r2SCAN run on Fe3Y4B6 (C2/m, monoclinic), (0 0 1)-oriented surface, outermost layer 2 Y, subsurface Fe finished: work function = 3.50 eV
HSE06 with spin–orbit coupling run on BaBeF4 (barium tetrafluoroberyllate) (Pnma, orthorhombic), p-type transport (remark: The holes are so heavy that they may hop rather than move in bands, which the calculation assumes) finished: highest power factor over relaxation time (300 K) = 9.3 ×10¹⁰ W/(m K² s), highest power factor over relaxation time (600 K) = 11 ×10¹⁰ W/(m K² s), highest power factor over relaxation time (900 K) = 11 ×10¹⁰ W/(m K² s)
SevenNet-l3i5 (machine-learned potential) run on GaInSb2 (R-3m, rhombohedral) finished: elastic constant C44 = 20.90 GPa, Poisson's ratio (Hill average) = 0.375, longitudinal speed of sound in a polycrystal = 3.159 km/s, transverse speed of sound in a polycrystal = 1.413 km/s, elastic Debye temperature = 158.6 K
PBEsol run on tetrataenite (FeNi), -3% uniaxial strain parallel to [100] finished: lowest optical phonon at the zone centre (negative if imaginary) = 211.4 cm⁻¹